BaSr₃Sn₄O₁₂ in P4/mmm
functional: PBEsol
cell volume: 270.6 Å³
number of atoms in the cell: 20
volume per atom: 13.53 Å³

Zr₆Rh₂Pt in I422
functional: r2SCAN
unit-cell volume (36 atoms): 718.6 Å³

MnGeO₃ ilmenite
functional: r2SCAN
volume of the unit cell (hexagonal axes): 313.2 Å³
number of formula units Z: 6
volume per atom: 10.44 Å³

Lu2O3 in P-3m1
functional: PET-OMat-S (machine-learned potential)
unit cell volume: 63.33 Å³
number of atoms in the cell: 5

Ca₂Ir in Fm-3m
functional: HSE06
unit cell volume: 325.8 Å³
number of formula units Z: 4

Ni₃PF₁₂ in Im-3m
functional: PBE+U
unit cell volume (32 atoms): 443.8 Å³
volume per atom: 13.87 Å³

MnFeS₃ in P2₁/m
functional: MACE-MPA-0 (machine-learned potential)
cell volume V: 155.6 Å³
number of formula units Z: 2

ordered Si₀.₅Ge₀.₅ in P-6m2
functional: LDA
unit cell volume (4 atoms): 82.34 Å³